Computed values

When hexagonal Sr₂Ir₇In₁₂ in P6̄, No. 174 is calculated with DFT-r2SCAN, the energy above hull is 31 meV/atom, the cohesive energy is 4.25 eV/atom, the states at Fermi level is 0.51 per eV per atom, the unenhanced Sommerfeld coefficient is 25.4 mJ/(mol K²), the density is 10.86 g/cm³ and the formation energy with spin-orbit coupling is -0.314 eV/atom.

When rhombohedral GaAlO₃ in R32, No. 155 is calculated with DFT-r2SCAN, the isochoric heat capacity (50 K) is 4.5 J/(mol K), the isochoric heat capacity (100 K) is 22.0 J/(mol K), the isochoric heat capacity (200 K) is 61.0 J/(mol K), the isochoric heat capacity (298 K) is 85.5 J/(mol K), the isochoric heat capacity (600 K) is 112.5 J/(mol K) and the isochoric heat capacity (1000 K) is 120.0 J/(mol K).